ScCaP (I4/mmm) was studied in r²SCAN, where its average Bader volume per Ca atom equals 15.0 Å^3, its average Bader volume per Sc atom equals 16.4 Å^3 and its average Bader volume per P atom equals 35.7 Å^3.
Within r2SCAN+U+rVV10, MoAgKCl6 (P-31c) is found to have an average Bader volume per K atom of 21.2 Å^3, an average Bader volume per Ag atom of 19.6 Å^3, an average Bader volume per Mo atom of 12.5 Å^3 and an average Bader volume per Cl atom of 32.0 Å^3.
Within r²SCAN, IrCo2ScB (P4/mmm) is found to have an average Bader volume per Sc atom of 9.8 Å^3, an average Bader volume per Co atom of 12.8 Å^3, an average Bader volume per Ir atom of 20.2 Å^3 and an average Bader volume per B atom of 6.9 Å^3.
Nb5YK2O15 (P4/mbm) was studied in r²SCAN, where its average Bader volume per K atom equals 18.6 Å^3, its average Bader volume per Y atom equals 12.7 Å^3, its average Bader volume per Nb atom equals 8.9 Å^3 and its average Bader volume per O atom equals 14.2 Å^3.
In2Cs3I7 (I4/mmm) was studied in r2SCAN+rVV10, where its average Bader volume per Cs atom equals 42.8 Å^3, its average Bader volume per In atom equals 21.1 Å^3 and its average Bader volume per I atom equals 52.7 Å^3.
Cu3Pd12Cr (P4/mmm) was studied in r²SCAN, where its average Bader volume per Cr atom equals 10.5 Å^3, its average Bader volume per Pd atom equals 15.4 Å^3 and its average Bader volume per Cu atom equals 11.2 Å^3.
Within r²SCAN, ZnAu5 (Cmmm) is found to have an average Bader volume per Au atom of 18.1 Å^3 and an average Bader volume per Zn atom of 11.4 Å^3.
Co2TiZrSb2 (Pm) was studied in r²SCAN, where its average Bader volume per Zr atom equals 14.3 Å^3, its average Bader volume per Ti atom equals 11.1 Å^3, its average Bader volume per Co atom equals 15.6 Å^3 and its average Bader volume per Sb atom equals 24.8 Å^3.